DFT results

Sc4Pd3Pt [Im-3m], wavelength: 633, thickness: 10 by PBEsol → mean absorption of a small sphere in water from 400 to 700 nm 27.9 μm² per μm³, mean absorption of a small sphere in water from 700 to 1350 nm 6.6 μm² per μm³, mean ε2 of the transitions between bands from 800 to 2500 nm 13.4
tetragonal BaPtBi₃ [I4mm], wavelength: 633, thickness: 10 by PBEsol → mean absorption of a small sphere in water from 400 to 700 nm 16.0 μm² per μm³, mean absorption of a small sphere in water from 700 to 1350 nm 4.4 μm² per μm³, mean ε2 of the transitions between bands from 800 to 2500 nm 39.1